Calculated properties

DFT-r2SCAN predicts that the 119Sn Mössbauer spectrum of CaYSn2 (Pmc21) has a mean isomer shift δ with respect to CaSnO3 or SnO2 of 1.93 mm/s.
DFT-r2SCAN predicts that the 119Sn Mössbauer spectrum of La2Pd4AlSn3 (P-4m2) has a mean isomer shift δ with respect to CaSnO3 or SnO2 of 1.69 mm/s.
DFT-r2SCAN predicts that the 119Sn Mössbauer effect in Pd3Au2Sn8 (Cmmm) has a mean isomer shift δ with respect to CaSnO3 or SnO2 of 2.47 mm/s.
DFT-r2SCAN gives the 119Sn Mössbauer effect in hexagonal FeSn a mean isomer shift δ with respect to CaSnO3 or SnO2 of 1.90 mm/s.